{"formula": "monoclinic ScSeS", "sg": "C2/m, monoclinic", "xc": "DFT (PBEsol)", "unit-cell volume [Å³]": 257.1, "number of formula units Z": 4}
{"formula": "hexagonal Ti6Si2C", "sg": "P-62m, hexagonal", "xc": "DFT (PBEsol)", "unit-cell volume (9 atoms) [Å³]": 124.2, "volume per atom [Å³]": 13.80}